Calculations on YbNiIn₅ in P4/mmm with r2SCAN meta-GGA yield a density of states within about 0.2 eV of the Fermi level of 0.344 states/eV per atom.
With DFT (PBEsol), we obtain for ReNi₄ in I4/m a density of states within about 0.2 eV of the Fermi level of 0.692 states/eV per atom, a shear modulus (Hill average) of 128.8 GPa, a Young's modulus (Hill average) of 334.4 GPa, an elastic constant C11 of 407.7 GPa, an elastic constant C12 of 193.6 GPa and an elastic constant C13 of 224.4 GPa.
Calculations on NiCuAg₃ in Cm (P = 4 GPa) with r2SCAN meta-GGA yield a density of states within about 0.2 eV of the Fermi level of 0.402 states/eV per atom.
With HSE06 hybrid DFT, we obtain for Ti₃CoPd₂ in P4/mmm a density of states within about 0.2 eV of the Fermi level of 0.417 states/eV per atom, a spin polarisation near the Fermi level of 48.99 % and a largest spin moment on one atom of 1.584 μB.
Calculations on BaPtGa3 in I4mm with DFT-LDA yield a density of states within about 0.2 eV of the Fermi level of 0.486 states/eV per atom.
Calculations on the InAuAs₂ (010) surface in C2/m (d_slab = 7.4 Å) with HSE06 hybrid DFT yield a density of states within about 0.2 eV of the Fermi level of 0.328 states/eV per atom.
With vdW-DF3-opt1, we obtain for Y₂PdSn₃ in Cm (at the lattice parameters of Ca₂PdSn₃) (remark: doubtful: a control may not isolate what it is meant to, or may not be quite as described) a density of states within about 0.2 eV of the Fermi level of 0.508 states/eV per atom.
Calculations on Al₅SiTe₄ in I4/m (at the lattice parameters of Sc₅SiTe₄) with vdW-DF3-opt1 yield a density of states within about 0.2 eV of the Fermi level of 0.299 states/eV per atom.
With DFT-LDA, we obtain for ScTiCu₄GaAl in P4/mmm a density of states within about 0.2 eV of the Fermi level of 0.294 states/eV per atom.
With rSCAN, we obtain for CdY₂Ag in P4/mmm (+2.4% biaxial (001) strain at constant perpendicular cell length) a density of states within about 0.2 eV of the Fermi level of 0.749 states/eV per atom and a mean Fermi velocity of 3.888 10⁵ m/s.
Calculations on LaZrN₂ in R-3m (+2.25% biaxial (0001) strain at constant perpendicular cell length) with r2SCAN meta-GGA yield a density of states within about 0.2 eV of the Fermi level of 0.271 states/eV per atom, a mean Fermi velocity of 7.363 10⁵ m/s, an energy relative to the unstrained cell of 17.64 meV/atom and a mean in-plane stress, positive in tension of 8.461 GPa.
With HSE06 hybrid DFT, we obtain for PuRh2 in Fd-3m a density of states within about 0.2 eV of the Fermi level of 1.092 states/eV per atom, a spin polarisation near the Fermi level of 70.26 % and a largest spin moment on one atom of 4.958 μB.